germanium-I by SevenNet-l3i5 (machine-learned potential) => cell volume 190.1 Å³, number of atoms in the cell 8
Cs₂MnSnCl₆ (#225) by HSE06 => unit cell volume (Z = 4) 1236 Å³, volume per atom 30.90 Å³